Crystal & Symmetry & Case & Method & Remark & Result \\
\hline
TiSi3C4 & P-4m2 & - & DFT (r2SCAN) & - & m$_h$* (harmonic average over directions) 0.641 m_e \\
TlSbO$_3$ & R$\bar{3}$ & on the lattice of KSbO3 & DFT (PBEsol) & - & m$_h$* (harmonic average over directions) 1.022 m_e \\
NaCl-type lithium iodide & - & +1.5% biaxial strain in the (001) plane & mBJ & - & m$_h$* (harmonic average over directions) 0.798 m_e \\
cubic cesium silver antimony chloride & - & at 4 GPa & DFT-LDA & - & m$_h$* (harmonic average over directions) 0.325 m_e \\
HgCd2S3 & P3m1 & on the lattice of HgZn2S3 & GLLB-SC & - & m$_h$* (harmonic average over directions) 0.311 m_e \\
K$_2$SnGeCl$_6$ & Pm & - & AM05 & doubtful & m$_h$* (harmonic average over directions) 0.590 m_e \\
CdHgTe2 & P3m1 & - & DFT (r2SCAN) & - & m$_h$* (harmonic average over directions) 0.096 m_e \\
NaNCO & R3m & +1% biaxial strain in the (0001) plane & GLLB-SC & - & m$_h$* (harmonic average over directions) 2.251 m_e \\
MgZnSe2 & P3m1 & -0.5% biaxial strain in the (0001) plane & revTPSS & - & m$_h$* (harmonic average over directions) 0.371 m_e; E$_{strained}$ − E$_{unstrained}$ 0.841 meV per atom; average in-plane normal stress (+ tensile, − compressive) -0.485 GPa \\
InAlN2 & R-3m & - & DFT (PBE) & - & m$_h$* (harmonic average over directions) 0.691 m_e \\
MgHgZnTe$_3$ & P3m1 & - & PBE+D3 & - & m$_h$* (harmonic average over directions) 0.096 m_e \\
Al$_6$P$_3$As$_2$Sb & C2 & - & PBE+D3(BJ) & - & m$_h$* (harmonic average over directions) 0.286 m_e \\
SrMg$_2$N$_2$ & P$\bar{3}$m1 & - & DFT-LDA & - & m$_h$* (harmonic average over directions) 0.437 m_e \\
LuAlN2 & I41/amd & - & LAK & - & m$_h$* (harmonic average over directions) 0.419 m_e \\
ordered Zr$_{0.5}$Hf$_{0.5}$O$_2$ & I4$_1$/a & - & SCAN & doubtful & m$_h$* (harmonic average over directions) 1.605 m_e \\
zinc-blende aluminum arsenide & - & +1.6% biaxial strain in the (111) plane, other dimensions held & DFT (r2SCAN) & - & m$_h$* (harmonic average over directions) 0.260 m_e; E$_{strained}$ − E$_{unstrained}$ 6.741 meV per atom; average in-plane normal stress (+ tensile, − compressive) 2.863 GPa \\